At the DFT-r2SCAN level, Ag3 Al2 Ca1 [No. 191] shows a mean Bader basin volume V<sub>Bader</sub> of Ca of 15.1 Å3, a mean Bader basin volume V<sub>Bader</sub> of Ag of 25.3 Å3 and a mean Bader basin volume V<sub>Bader</sub> of Al of 13.5 Å3. According to DFT-r2SCAN, Pd2Ag3Au [Cmmm] has a mean Bader basin volume V<sub>Bader</sub> of Pd of 16.6 Å3, a mean Bader basin volume V<sub>Bader</sub> of Ag of 15.6 Å3 and a mean Bader basin volume V<sub>Bader</sub> of Au of 18.7 Å3. At the DFT-r2SCAN level, Zn2Al2S5 [P21] shows a mean Bader basin volume V<sub>Bader</sub> of Zn of 13.1 Å3, a mean Bader basin volume V<sub>Bader</sub> of Al of 5.2 Å3 and a mean Bader basin volume V<sub>Bader</sub> of S of 30.1 Å3. According to DFT-r2SCAN, As2 Co1 U1 [No. 129] has a mean Bader basin volume V<sub>Bader</sub> of U of 19.5 Å3, a mean Bader basin volume V<sub>Bader</sub> of Co of 11.8 Å3 and a mean Bader basin volume V<sub>Bader</sub> of As of 20.6 Å3. At the DFT-r2SCAN level, B2 Ir2 Pt1 [No. 139] shows a mean Bader basin volume V<sub>Bader</sub> of Ir of 15.4 Å3, a mean Bader basin volume V<sub>Bader</sub> of Pt of 16.9 Å3 and a mean Bader basin volume V<sub>Bader</sub> of B of 5.2 Å3. According to r2SCAN+rVV10, K2AgTaSe4 [Fddd] has a mean Bader basin volume V<sub>Bader</sub> of K of 22.7 Å3, a mean Bader basin volume V<sub>Bader</sub> of Ag of 23.1 Å3, a mean Bader basin volume V<sub>Bader</sub> of Ta of 15.6 Å3 and a mean Bader basin volume V<sub>Bader</sub> of Se of 38.5 Å3. At the DFT-r2SCAN level, Cu2 Ge4 La3 Ru2 [No. 71] shows a mean Bader basin volume V<sub>Bader</sub> of La of 22.3 Å3, a mean Bader basin volume V<sub>Bader</sub> of Ru of 18.6 Å3, a mean Bader basin volume V<sub>Bader</sub> of Cu of 18.9 Å3 and a mean Bader basin volume V<sub>Bader</sub> of Ge of 20.9 Å3. At the DFT-r2SCAN level, Ag1 Ga6 La1 [No. 123] shows a mean Bader basin volume V<sub>Bader</sub> of La of 23.6 Å3, a mean Bader basin volume V<sub>Bader</sub> of Ag of 19.6 Å3 and a mean Bader basin volume V<sub>Bader</sub> of Ga of 19.2 Å3. According to DFT-r2SCAN, In5 Sb1 [No. 189] has a mean Bader basin volume V<sub>Bader</sub> of In of 26.0 Å3 and a mean Bader basin volume V<sub>Bader</sub> of Sb of 31.4 Å3. According to r2SCAN+rVV10, TaOI2 [C2/m] has a mean Bader basin volume V<sub>Bader</sub> of Ta of 13.2 Å3, a mean Bader basin volume V<sub>Bader</sub> of O of 14.3 Å3 and a mean Bader basin volume V<sub>Bader</sub> of I of 39.9 Å3. At the DFT-r2SCAN level, LaMnC [P-1] shows a mean Bader basin volume V<sub>Bader</sub> of La of 24.1 Å3, a mean Bader basin volume V<sub>Bader</sub> of Mn of 15.9 Å3 and a mean Bader basin volume V<sub>Bader</sub> of C of 14.1 Å3. According to DFT-r2SCAN, Ga5 Ni1 Y1 [No. 123] has a mean Bader basin volume V<sub>Bader</sub> of Y of 14.7 Å3, a mean Bader basin volume V<sub>Bader</sub> of Ni of 14.2 Å3 and a mean Bader basin volume V<sub>Bader</sub> of Ga of 18.3 Å3. According to DFT-r2SCAN, Ce1 Ge3 Rh1 [No. 107] has a mean Bader basin volume V<sub>Bader</sub> of Ce of 21.1 Å3, a mean Bader basin volume V<sub>Bader</sub> of Rh of 20.2 Å3 and a mean Bader basin volume V<sub>Bader</sub> of Ge of 18.7 Å3. At the DFT-r2SCAN level, Nb1 Rh6 Sn1 [No. 123] shows a mean Bader basin volume V<sub>Bader</sub> of Nb of 11.7 Å3, a mean Bader basin volume V<sub>Bader</sub> of Rh of 15.4 Å3 and a mean Bader basin volume V<sub>Bader</sub> of Sn of 14.3 Å3. At the r2SCAN+rVV10 level, At3 Fr2 K1 [No. 164] shows a mean Bader basin volume V<sub>Bader</sub> of Fr of 48.2 Å3, a mean Bader basin volume V<sub>Bader</sub> of K of 24.4 Å3 and a mean Bader basin volume V<sub>Bader</sub> of At of 70.0 Å3. According to DFT-r2SCAN, K3 S6 Ti1 U2 [No. 12] has a mean Bader basin volume V<sub>Bader</sub> of K of 20.9 Å3, a mean Bader basin volume V<sub>Bader</sub> of U of 20.7 Å3, a mean Bader basin volume V<sub>Bader</sub> of Ti of 11.9 Å3 and a mean Bader basin volume V<sub>Bader</sub> of S of 31.0 Å3.